Calculated properties

formula	space group	method	result
La₂BrCl₂	C2/m, #12	r2SCAN+rVV10	unit cell volume (20 atoms) 626.4 Å³
CoPb₂	I4/mcm, #140	PBEsol	unit cell volume 241.7 Å³; number of formula units Z 4; volume per atom 20.14 Å³